Calculated properties

- Ca3AsBr3 (Pm-3m, no. 221), (310) surface plane, CaAs (out of CaAsBr) termination above half a layer of Ca2Br2, CaAs (out of CaAsBr) and Ca2Br2, from the bulk band edges: r2SCAN+rVV10 surface electron affinity 2.75 eV
- Y2Au2Bi (P4/mbm): HSE06 D(E) averaged from about 0.2 eV below to about 0.2 eV above EF 0.443 states/eV per atom
- 2H-WSe2 (P6_3/mmc, no. 194), Cl(Se): HSE06 free-to-bound emission linewidth at room temperature (hole capture in charge state 0) 0.24 eV
- Fddd RuAl2(001) on Fm-3m PbS(110): r2SCAN+rVV10 work of separation W_sep 1.41 J/m^2, d_min (film–substrate) 2.37 Å
- Nb-Au-Ag compound NbAu4Ag (P4/mmm, no. 123), (110) surface plane, 8.1-Å-thick slab: PBEsol surface energy σ 1.50 J/m^2
- CeSe2S (P2_1/m, no. 11), evaluated at temperature T = 600 K: r2SCAN+rVV10 cubic anharmonic force as a percentage of the harmonic force at classical thermal displacements 29, percent of heat-carrying phonon scattering due to four-phonon processes 28, coherences' conductivity κC as a percentage of total lattice thermal conductivity 13
- Fe2CoAl4 (I4/mmm): r2SCAN (remark: the magnetic order is undecided) total magnetic moment per atom 0.00 μ_B/atom
- SnPb4SeTe4 (I4mm, no. 107), V(Pb)× (site 4 of 4), 30-atom supercell, referenced to the pure elements: optB86b-vdW (remark: doubtful: it includes the strain energy of another functional's geometry) formation enthalpy 2.10 eV